Computed values

Fe5Ge2 in Ibam (-2% biaxial strain in the (001) plane) was studied in PBEsol+DMFT, where its maximum long-time d-shell magnetic moment in the paramagnetic phase equals 2.038 Bohr magnetons and its largest unscreened (instantaneous) d-shell local moment equals 2.431 Bohr magnetons.
Ir(111) deposited on CdF2(111) was studied in r2SCAN+rVV10 with HSE06 band edges, where its n-type Schottky barrier equals 0.91 eV.
the BiVO4(010) (Pbcn)/ZnP2(001) (P43212) heterointerface was studied in r2SCAN+rVV10 with HSE06 band edges, where its Ev(BiVO4) - Ev(ZnP2) equals -2.20 eV.
Within r2SCAN+rVV10, Tl2SbF5 in Cmcm is found to have an average Tl vibrational frequency ωav of 49 1/cm, an average Sb vibrational frequency ωav of 162 1/cm and an average F vibrational frequency ωav of 226 1/cm.
Within MS2, WC-type hafnium monosulfide (+2.4% biaxial strain in the (11-20) plane, other dimensions held) is found to have an electronic density of states near the Fermi level (within about 0.2 eV) of 0.061 states/eV per atom, a strain energy of 21.43 meV per atom and an average in-plane stress (tensile positive) of 8.601 GPa.
HfTiVN4 in Cmc21 was studied in r²SCAN, where its average volume per atom equals 10 Å³ per atom.
Within GGA-PBEsol, MgNbOsGa in F-43m is found to have a minimum optical phonon frequency ω_min at the Γ point (imaginary modes negative) of 161.7 1/cm and a ne − no of 0.000.
Within PET-OMAD-S (machine-learned potential), ordered CdS0.2Se0.8 in I-4 is found to have a Hill shear modulus of 14.37 GPa, a polycrystalline Young's modulus (Hill) of 39.53 GPa, an elastic stiffness c11 of 68.45 GPa, an elastic stiffness c12 of 42.93 GPa, an elastic stiffness c13 of 47.61 GPa and an elastic stiffness c33 of 63.53 GPa.
Sr2Au2Zn in C2/m was studied in r²SCAN, where its ρλ along the worst axis equals 32.2 ×10⁻¹⁶ Ω m².
Within DD-RSH-CAM, Tl on Pb's site in galena (PbS) in Fm-3m is found to have a charge-state transition level (0/−) referenced to the VBM of 0.00 eV and a charge-state transition level (0/−) under the CBM of 0.57 eV.
Within r2SCAN shifted to the HSE06 gap, LiMgAsO4 in Cmcm is found to have a real part of the refractive index for E ∥ a at 589 nm of 1.70, an index of refraction for b-polarized light (589 nm) of 1.73 and a refractive index for 589 nm light polarised parallel to the c-axis of 1.72.
Within r2SCAN+rVV10, Bi5Nb3O15 in Pnc2 is found to have a Nb–O nearest-neighbor distance of 1.77 Å and a Bi–O nearest-neighbor distance of 2.11 Å.